At the HSE06+SOC level, mobile electrons in NH4AgMoS4 [I-4, #82] shows a thermopower S with 1e+18 carriers/cm³ at 900 K of -766 μV K⁻¹, a thermopower S with 1e+19 carriers/cm³ at 900 K of -568 μV K⁻¹, a thermopower S with 1e+20 carriers/cm³ at 900 K of -371 μV K⁻¹ and a thermopower S with 1e+21 carriers/cm³ at 900 K of -188 μV K⁻¹.